formula; symmetry; case; experiment; functional; remark; conduction band minimum below the vacuum level [eV]
GaAl2P3; C2221; (110) surface, 15.5 Å film; -; mBEEF; -; 4.7
Mg6Ge2Si; Immm; (001) slab, terminated by half a plane of Mg2Si over Mg2Ge, from the bulk band edges; -; DFT-r2SCAN; -; 3.4
K2NaNbO4; I-4; (100) slab, 5.7 Å film; -; HSE12s; -; 0.7
TbAl3Cl12; P3112; (10-10) surface, ending in 2 Cl over 2 Cl (out of TbCl2), 2 Al, 2 Cl, 2 Cl, 2 Cl and Tb2Cl6, from the bulk band edges; -; r2SCAN+rVV10; 4f levels left out; 4.0
CdI2; P-3m1; 2D form, 3 layers; -; DFT (LDA); -; 4.3
CsCeSiS4; Pnma; (110) slab, terminated by S (out of 3 S) over Cs, 2 S (out of 3 S), Si, CeS, CeS, Si and 3 S, from the bulk band edges; -; r2SCAN+rVV10; -; 3.2
Nb2Ir2InSb; I-42d; (101) slab, terminated by half a plane of Ir over NbSb, from the bulk band edges; -; DFT-HSE06; -; 3.5
TiSnS3; Pnma; (001) slab, terminated by S over Sn, from the bulk band edges; -; DFT-HSE06; -; 4.6
mullite-type PbAlO(BO3); -; (100) slab, terminated by O (out of 3 O) over B, 2 O (out of 3 O) and O, from the bulk band edges; -; DFT-HSE06; -; 3.6
Y2MoO6; P42/mnm; (001) slab, terminated by Y over 2 O, from the bulk band edges; -; DFT-HSE06; -; 1.5
BiMnO(AsO4); P-1; (001) slab, terminated by half a plane of O over Mn, from the bulk band edges; -; DFT-HSE06; -; 3.1
LaBiAl2O6; Imm2; (130) slab, terminated by half a plane of LaO over O, from the bulk band edges; -; DFT-HSE06; -; 1.7
Ti2Se9; P-1; (10-1) slab, terminated by Se over Se and Se, from the bulk band edges; -; DFT-HSE06; -; 4.2
MgCd2ZnTe4; I-4; (110) surface, ending in Te over MgCd, from the bulk band edges; -; DFT-HSE06; -; 3.7
BiCoO3; Pnma; (001) surface, 10.6 Å film; -; DFT-r2SCAN; -; 4.1
rock-salt BaTe; Fm-3m; (210) surface, ending in half a plane of BaTe over BaTe, from the bulk band edges; BaTe (cubic, Fm-3m): surface electron affinity = 1.43 eV (298 K); r2SCAN+rVV10; -; 2.7
Mg2HgZnTe4; P3m1; (11-20) slab, 11.2 Å film; -; DFT-HSE06; -; 3.6
Ba3P3N7; P2/c; (001) slab, terminated by Ba over PN, from the bulk band edges; -; DFT-r2SCAN; -; 0.3
Bi2O2S; Pnnm; (110) slab, terminated by Bi over O, from the bulk band edges; -; DFT-r2SCAN; -; 3.5
SbF5; C2/c; (100) slab, terminated by F over F and SbF, from the bulk band edges; -; DFT-HSE06; -; 5.9
MgBe2S3; Cc; (33-1) slab, terminated by S over MgBe2S, from the bulk band edges; -; DFT-r2SCAN; -; 3.0
InGa3PAs3; P1; (010) slab, 6.0 Å film; -; DFT-PBEsol; -; 4.8
γ-MnO2; C2/m; (001) slab, 19.6 Å film; MnO2 (β, P42/mnm): surface electron affinity = 5.29 eV (pyrolytic, high vacuum after heat treatment); DFT-r2SCAN; not the ground state; 7.0
SrInF5; C2/c; (11-2) slab, terminated by F over F and F, from the bulk band edges; -; DFT-HSE06; -; 3.0
ZnAlCrS4; Imma; (110) slab, terminated by half a plane of Zn over 2 S, from the bulk band edges; -; DFT-r2SCAN; -; 4.5
MgInGaF6; P312; (0001) slab, terminated by half a plane of In over 3 F, from the bulk band edges; -; DFT-r2SCAN; -; 2.1
Rb2CrF5; Pnma; (100) slab, terminated by Rb (out of RbCr) over 2 F, F, Cr (out of RbCr), Rb2F4 and RbCr, from the bulk band edges; -; DFT-HSE06; -; 1.2
CrBr3; R-3; (01-15) slab, terminated by Br over Br, from the bulk band edges; -; DFT-HSE06; -; 4.6
CaMgCu2P2; P-3m1; (11-20) slab, 7.9 Å film; -; DFT-PBEsol; -; 3.3
Rb3PO4; Pnma; (100) surface, ending in O over 2 Rb, from the bulk band edges; -; DFT-HSE06; -; 0.5
Cs2MnBr4; Pnma; (100) slab, terminated by Cs over 2 Br, Br, Mn and Cs, from the bulk band edges; -; r2SCAN+U+rVV10; -; 1.9
C3H4KN7O; P21; (100) slab, terminated by 2 H over CN (out of CH2N), half a plane of N4O2, C, 2 H (out of CH2N) and C, from the bulk band edges; -; r2SCAN+rVV10; -; 1.8